r2SCAN meta-GGA run on Ti4Pt4In2BiSb (I-4), +3% axial strain in the [110] direction finished: c = 12.34 angstrom, crystal density = 10.41 g/cm³, mean nearest-neighbor separation = 2.664 angstrom, shortest Sb–neighbor distance in the first coordination shell = 2.661 angstrom, maximum distance from Sb to its first-shell neighbors = 2.681 angstrom, ⟨ε_⊥⟩ = -0.912 %
r2SCAN+rVV10 run on LaIn3Te4 (R-3m) finished: plasma frequency ω_p = 1.56 eV, RMS Fermi velocity = 4.05 ×10⁵ m/s, electrical resistivity times electron MFP = 87.3 ×10⁻¹⁶ Ω m², smallest principal plasma frequency = 0.72 eV, maximum plasma frequency = 1.85 eV, ρλ product along the best axis = 64.1 ×10⁻¹⁶ Ω m²